Calculated properties

Li3CuCl6 (Cmc21); r2SCAN; ΔE<sub>hull</sub>: 96 meV per atom; atomisation energy per atom: 3.03 eV per atom; D<sub>calc</sub>: 2.10 g/cm³
BaCaLaSbO<sub>6</sub> (P-1); r2SCAN; ΔE<sub>hull</sub>: 75 meV per atom; atomisation energy per atom: 5.58 eV per atom; D<sub>calc</sub>: 5.82 g/cm³; energy of formation including the spin-orbit interaction: -2.812 eV per atom